We ran PET-MAD-S 1.6 (machine-learned potential) on K4ZnAs2 [R-3m] (+2% biaxial strain in the (0001) plane) and found that its energy relative to the unstrained cell is 3.359 meV/atom and its mean in-plane stress, positive in tension is 0.663 GPa.
We ran r2SCAN+U on rhombohedral Mg2Ni5O4F6 [R-3m] and found that its computed least direct gap is 3.79 eV.